With r²SCAN shifted to the HSE06 gap, we obtain for Na2ErSbS4 in P2/m a refractive index at 589 nm (nearly perpendicular to the ab plane) of 2.67, a refractive index at 589 nm (along b) of 3.02 and a refractive index at 589 nm (at 5° from a) of 3.08.
Calculations on a Eu atom occupying a Zn lattice site in orthorhombic Zn$_5$Te$_4$S in Imm2 (2a site, fractional coordinates 0, 0, 0, growth limit where the defect forms most readily) with r²SCAN+rVV10 with HSE06 band edges yield a formation energy with Fermi level at valence band top (charge 0) of 0.80 eV and a formation energy with Fermi level at valence band top (charge -1) of 3.62 eV.
Calculations on a 4H-SiC channel with an a-Be$_{0.6}$Ti$_{0.4}$O$_{1.4}$ dielectric with r²SCAN with hybrid band edges (remark: a learned potential made the glass) yield a hole barrier of 2.292 eV.
With r²SCAN+rVV10, we obtain for 1T-NiTe$_2$ an exfoliation energy of 36.0 meV/Å² and an exfoliation energy without the dispersion term of 16.34 meV/Å².
Calculations on CB electrons in hexagonal Rb$_2$TiF$_6$ in P6$_3$mc with r²SCAN + SOC (remark: The electrons are so heavy that they may hop rather than move in bands, which the calculation assumes) yield a Seebeck coefficient at 900 K (doping 1e+18 per cm³) of -913 μV/K, a Seebeck coefficient at 900 K (doping 1e+19 per cm³) of -714 μV/K, a Seebeck coefficient at 900 K (doping 1e+20 per cm³) of -516 μV/K and a Seebeck coefficient at 900 K (doping 1e+21 per cm³) of -316 μV/K.
With r²SCAN + SOC, we obtain for holes in YBO3 in Cmcm a Seebeck coefficient at 600 K (doping 1e+18 per cm³) of 776 μV/K, a Seebeck coefficient at 600 K (doping 1e+19 per cm³) of 577 μV/K, a Seebeck coefficient at 600 K (doping 1e+20 per cm³) of 379 μV/K and a Seebeck coefficient at 600 K (doping 1e+21 per cm³) of 181 μV/K.
Calculations on orthorhombic Ga$_2$Sn$_2$Se$_5$ in Pna2$_1$ with r²SCAN yield a lattice thermal conductivity along a at 300 K by the Boltzmann equation in r2SCAN of 0.97 W/(m K), a lattice thermal conductivity along b at 300 K by the Boltzmann equation in r2SCAN of 1.13 W/(m K), a lattice thermal conductivity along c at 300 K by the Boltzmann equation in r2SCAN of 0.93 W/(m K), a free path beyond which half of the heat is carried at 300 K by the Boltzmann equation in r2SCAN of 38.2 nm, a mean lattice thermal conductivity with one isotope of each element at 300 K by the Boltzmann equation in r2SCAN of 1.02 W/(m K) and a share of the heat-carrying phonons' scattering that is by four-phonon collisions at 300 K by the Boltzmann equation in r2SCAN of 11.2 %.
Calculations on a P atom occupying a Si lattice site in monoclinic LiGaSi$_2$O$_6$ in C2/c (in the growth limit that most favours this defect) with r²SCAN with HSE06 band edges (remark: The perfect crystal gains by a distortion that a defect or a carrier set off in another calculation, so it is probably unstable at 0 K, and these numbers are for the undistorted form) yield a formation energy with Fermi level at valence band top (charge +1) of -3.12 eV, a formation energy with Fermi level at valence band top (charge 0) of 2.35 eV and a formation energy with Fermi level at valence band top (charge -1) of 8.11 eV.
With r²SCAN+rVV10, we obtain for K5LiO2S in P4/mmm a formation energy of -1.33 eV per atom.
Calculations on tetragonal Al$_6$P$_5$As in P$\bar{4}$m2 with PBEsol yield a static dielectric constant of 10.7.
With HSE06 + SOC, we obtain for holes in trigonal BaSrAg$_2$As$_2$ in P$\bar{3}$m1 a Seebeck coefficient at 300 K (doping 1e+18 per cm³) of 263 μV/K, a Seebeck coefficient at 300 K (doping 1e+19 per cm³) of 125 μV/K and a Seebeck coefficient at 300 K (doping 1e+20 per cm³) of 56 μV/K.
With r²SCAN+rVV10, we obtain for orthorhombic Na$_2$MnTe$_2$ in Ibam an energy above hull of 0.0 meV/atom, a cohesive energy of 3.08 eV/atom, a density of 4.12 g/cm³ and a formation energy with spin-orbit coupling of -0.923 eV/atom.
With HSE06 + SOC, we obtain for tetragonal Ba$_4$Hf$_3$S$_{10}$ in I4/mmm a undoped Seebeck coefficient (900 K) of -609 μV/K.
With HSE06 + SOC, we obtain for holes in monoclinic SnGe$_2$O$_6$ in C2/c a Seebeck coefficient at 300 K (doping 1e+18 per cm³) of 687 μV/K, a Seebeck coefficient at 300 K (doping 1e+19 per cm³) of 489 μV/K, a Seebeck coefficient at 300 K (doping 1e+20 per cm³) of 296 μV/K and a Seebeck coefficient at 300 K (doping 1e+21 per cm³) of 129 μV/K.
Calculations on monoclinic ScTaO$_4$ in C2/c (-3.6% (001) biaxial strain, out-of-plane dimension fixed) with PBEsol yield a lowest optical phonon at the zone centre (negative if imaginary) of -43.46 cm⁻¹.
With Stillinger-Weber (force field), we obtain for orthorhombic Zn$_4$S$_2$TeSe in P222$_1$ (SL with (m, n) = (2, 2)) a shear modulus (Hill average) of 34.78 GPa, a Young's modulus (Hill average) of 91.69 GPa, a Poisson's ratio (Hill average) of 0.318, a longitudinal speed of sound in a polycrystal of 5.191 km/s, a transverse speed of sound in a polycrystal of 2.680 km/s and an elastic Debye temperature of 315.0 K.
With Boltzmann equation in r²SCAN+U, we obtain for crednerite CuMnO$_2$ a share of the lattice thermal conductivity that is tunnelling between modes at 300 K by the Boltzmann equation in r2SCAN+U of 0.56 % and a mean width of the phonons, as a share of their frequency, at 300 K by the Boltzmann equation in r2SCAN+U of 1.92 %.
With SevenNet-0 (machine-learned potential), we obtain for NbWMoFe in Imm2 a highest zone-centre vibration of the computed cell of 231.8 cm⁻¹.
With LDA, we obtain for Y2Si2O7 in P43212 (remark: doubtful: it includes the strain energy of another functional's geometry) a formation energy of -3.63 eV per atom.
Calculations on tetragonal Hf$_3$Ge$_2$ in P4/mbm (at 7.5 GPa) with r²SCAN yield a density of states within about 0.2 eV of the Fermi level of 0.603 states/eV per atom.
With r²SCAN, we obtain for orthorhombic Pr$_3$Ni$_4$Ge$_4$ in Immm a mean Bader charge (Pr) of 1.54 e, a mean Bader charge (Ni) of -0.60 e and a mean Bader charge (Ge) of -0.56 e.
Calculations on Y3CS2 in Immm with r²SCAN yield a states at the Fermi level of 0.25 per eV per atom.
With r²SCAN, we obtain for Zn3Se2S in Cc (remark: signs depend on the cell's orientation) a Pockels coefficient (r23) of -1.27 pm/V, a Pockels coefficient (r13) of -1.26 pm/V, a Pockels coefficient (r31) of 0.02 pm/V and a Pockels coefficient (r53) of 0.00 pm/V.
With r²SCAN, we obtain for cubic IrSnBi in F$\bar{4}$3m a wavelength (dip in reflectance) of 400 nm and a reflectance (dip in reflectance) of 36 %.